α-Al2O3 (R-3c), La on Al's site next to Zn on Al's site
functional: DFT (r2SCAN)
lowest energy found relative to the nearest pair (charge -1, 3.85 Å apart): -0.04 eV

wurtzite GaN (P63mc), Sn on Ga's site next to Sn on Ga's site
functional: DFT (r2SCAN)
lowest energy found relative to the nearest pair (charge +2, 4.5 Å apart): -0.19 eV